Simulation summary

compound & space group & functional & result & measured \\
\hline
Nb$_3$Bi$_4$LiO$_{14}$ & C2/c, monoclinic & HSE06 with spin-orbit coupling & E$_g$ (HSE06+SOC) 3.76 eV; valence-band-edge spin splitting calculated with HSE06 0.000 meV; coefficient of the k-linear term in the valence-band-edge spin splitting calculated with HSE06 0.00 eV Å; Rashba character of the spin texture around the valence band maximum in HSE06 0.00 %; conduction-band-edge spin splitting calculated with HSE06 0.000 meV; CBM k-linear spin-splitting strength (HSE06+SOC) 0.00 eV Å & band gap 3.0 eV \\
Cd$_3$Se$_2$S & P3m1, trigonal & HSE06 with spin-orbit coupling & E$_g$ (HSE06+SOC) 1.46 eV; Δ$_{SO}$ (HSE06+SOC) 0.341 eV; valence-band-edge spin splitting calculated with HSE06 0.000 meV; coefficient of the k-linear term in the valence-band-edge spin splitting calculated with HSE06 0.03 eV Å; Rashba character of the spin texture around the valence band maximum in HSE06 0.00 %; conduction-band-edge spin splitting calculated with HSE06 0.000 meV & - \\